Crystal; Symmetry; Method; Remark; Result
BaCa2La; P4/mmm; r²SCAN; -; "unscreened plasma frequency 1.40 eV; Fermi-surface rms average of vF 1.99 ×10⁵ m/s; ρ0 × λ 53.4 ×10⁻¹⁶ Ω m²; minimum unscreened plasma frequency 0.98 eV; largest principal plasma frequency 1.57 eV; product of resistivity and electron mean free path along the most favourable axis 43.4 ×10⁻¹⁶ Ω m²"
americium phosphide (AmP7); P2_1/c; r²SCAN; -; magnetic moment 0.0 μB/atom
Cr2Pd9Sn; P4/mmm; r²SCAN; -; "average net Bader charge per Cr atom 1.02 e; average net Bader charge per Pd atom -0.33 e; average net Bader charge per Sn atom 0.89 e"
cobalt nickel antimonide (CoNiSb); P4/nmm; r²SCAN + SOC; -; "orbital magnetic moment of cobalt with spins along [110] 0.090 μB; orbital magnetic moment of cobalt with spins along c 0.093 μB"
Fr2Rb5O2Br3; I4/mmm; r²SCAN + SOC; -; "SOC-induced valence-band spin splitting 0.00 meV; linear-in-k valence-band spin-splitting parameter 0.00 eV Å; conduction-band spin splitting 0.00 meV; spin-splitting coefficient α for conduction electrons 0.00 eV Å"
ZrPd12Al3 intermetallic; P4/mmm; r²SCAN; -; "interband imaginary permittivity ε″ at 0.5 eV 59; interband imaginary permittivity ε″ at 0.75 eV 41; interband imaginary permittivity ε″ at 1 eV 26; interband imaginary permittivity ε″ at 1.25 eV 22; interband imaginary permittivity ε″ at 1.5 eV 23; interband imaginary permittivity ε″ at 2 eV 36"
I41/amd Sn(100) on P-3m1 Ba5Ta4O15(0001); -; r²SCAN+rVV10; this method failed a lab check: work of separation; work of separation 0.405 J/m^2
europium magnesium hydride (Eu2MgH6); P-3m1; HSE; -; computed Eg^dir 2.16 eV
HgCdTe2; P-4m2; r²SCAN+rVV10; -; "first-neighbor distance r(Cd–Te) 2.82 Å; first-neighbor distance r(Hg–Te) 2.83 Å"
tin chloride (SnCl4); P2_1/c; r²SCAN+rVV10; -; second-order elastic constant C46 0.0 GPa
Ba6Ag2In intermetallic; Immm; r²SCAN; -; "spontaneous magnetization 0.003 T; spin polarization P at the Fermi energy -18 %"
CrB-type WB; -; r²SCAN; -; "photon-energy span of the hyperbolic band 0.00 eV; chroma 4; perceptual lightness L* 82; a* 3; CIELAB yellow-blue coordinate b* 2; lowest plasma energy ħω_p over all polarisations 6.65 eV"